Calculated properties

PBEsol gives alpha-lithium gallium oxide a second-order elastic constant C$_{33}$ of 212.5 GPa, a second-order elastic constant C$_{44}$ of 53.46 GPa, a Poisson's ratio from the Hill-averaged bulk and shear moduli of 0.246, a speed of sound (longitudinal, polycrystalline) of 6.912 km/s, a polycrystalline transverse sound velocity of 4.012 km/s and a Debye temperature from elastic constants of 641.2 K. As measured, LiGaO2 (orthorhombic, class 2mm, Pna21) has a transverse speed of sound of 3.5 km/s (piezoelectrically stiffened shear mode v4D).
r2SCAN predicts that NbN$_{2}$ (niobium dinitride) [#187] has a magnetic moment per atom of 0.00 Bohr magnetons per atom.
PBE0 predicts that zinc-blende cadmium telluride has a calculated band gap of 2.14 eV. In experiments on it, the band gap is 1.44 eV (298 K).
r2SCAN predicts that CsTmS$_{2}$O$_{8}$ [#164] has a formation energy per atom of -2.28 eV atom⁻¹.
r2SCAN predicts that ZnCuBaP$_{2}$ [#119] has an elastic shear modulus of 30 GPa and a modulus of elasticity in tension of 79 GPa.
r2SCAN+rVV10 with independent particles and HSE06's gap, where absorption reaches 1 per μm predicts that chalcopyrite zinc tin arsenide has a threshold energy hν for an absorption coefficient of 1 per micron of 0.82 eV.
r2SCAN predicts that ThZn$_{2}$Se$_{4}$ [#66] has a magnetic moment per atom of 0.00 Bohr magnetons per atom.
r2SCAN gives alpha-Ti [P63/mmc] a calculated band gap of 0.00 eV. Experiment gives Ti (P63/mmc) a band gap of 0 eV (a metal, no gap).
r2SCAN predicts that zavaritskite (bismuth oxide fluoride) [#129] has a ρ of 9.30 g/cm3. Measurements on it find a density of 9.21 g/cm³ (zavaritskite, calculated from X-ray cell).
PET-OMAD-S (machine-learned potential) gives IrRu [#187] a second-order elastic constant C$_{44}$ of 161.6 GPa, a Poisson's ratio from the Hill-averaged bulk and shear moduli of 0.267, a speed of sound (longitudinal, polycrystalline) of 5.859 km/s, a polycrystalline transverse sound velocity of 3.304 km/s and a Debye temperature from elastic constants of 457.8 K.
PBEsol gives rhombohedral antimony [#166] ((10$\bar{1}$0) in-plane biaxial strain of -2%) a Drude plasma energy ħω_p averaged over directions of 3.350 eV, an E(ε) − E(0) of 5.096 meV per atom and an average in-plane normal stress (+ tensile, − compressive) of -1.443 GPa.
r2SCAN gives a Hg dopant on a Ga site (Hg_Ga) in AlGaIn2N4 [I-4] (substitution level 1/4) a calculated largest spacing between adjacent energy levels near the Fermi level of 0.825 eV and a calculated HOMO-LUMO gap of 0.000 eV.
r2SCAN+U predicts that RuCoO$_{3}$ [#148] has an average volume per atom of 10.4 A^3/atom.
r2SCAN gives TlCa$_{2}$Ba$_{2}$Sb [#99] a ρ of 4.85 g/cm3, a formation energy with respect to competing phases of 1 meV per atom, a cohesive energy per atom of 2.93 eV atom⁻¹ and a density of states at the Fermi level of 0.19 per eV per atom.
r2SCAN gives K2CrO3 [Cmcm] a magnetic moment per atom of 0.00 Bohr magnetons per atom.
PBEsol predicts that Ti$_{2}$CaSrO$_{6}$ [#123] has a calculated lowest direct bandgap of 1.933 eV.
r2SCAN gives A-lanthanum(III) oxide an electron density-of-states effective mass of 2.90 m₀, an electron effective mass in the lightest direction of 1.22 m₀, a largest principal value of the conduction-band effective mass tensor of 2.11 m₀, a vertical energy gap from the conduction band edge to the next band up of 1.03 eV, a valence-band DOS effective mass of 9.79 m₀ and a lowest hole effective mass in any crystal direction of 1.28 m₀.
r2SCAN gives Ba6Ta2O11 [Cm] an average volume per atom of 18.0 A^3/atom.
r2SCAN gives LiSrSb [Pnma] a ρ of 4.35 g/cm3, a formation energy with respect to competing phases of -79 meV per atom and a cohesive energy per atom of 3.11 eV atom⁻¹.
r2SCAN gives Sc3RhC4 [Immm] a ρ of 5.12 g/cm3, a formation energy with respect to competing phases of -23 meV per atom, a cohesive energy per atom of 6.61 eV atom⁻¹ and a density of states at the Fermi level of 0.31 per eV per atom.
HSE06 gives SrCuPt2O6 [Cmmm] an E$_{g}$^HSE06 of 1.63 eV.
HSE06 predicts that LuTlSe$_{2}$ [#166] has a calculated band gap of 1.52 eV.
PET-OMAD-S (machine-learned potential) predicts that PtIr$_{3}$ [#221] has an isotropic shear modulus μ (Hill approximation) of 198.6 GPa, an aggregate Young's modulus Y (VRH) of 495.2 GPa, a highest Γ-point phonon frequency of the simulation cell of 191.8 cm^-1, a mixing energy relative to Pt and Ir in the Fm$\bar{3}$m structure of 74.50 meV per atom, a Poisson's ratio from the Hill-averaged bulk and shear moduli of 0.247 and a speed of sound (longitudinal, polycrystalline) of 5.127 km/s.
PBE predicts that Na3ScBr6 [P21/c] has a ρ of 3.37 g/cm3, a formation energy with respect to competing phases of 19 meV per atom and a cohesive energy per atom of 3.19 eV atom⁻¹.